| Crystal | Space group | Functional | Rigidity modulus [GPa] | Young's modulus [GPa] |
|---|---|---|---|---|
| AuRhNb6 | Pm-3 | r2SCAN | 86 | 225 |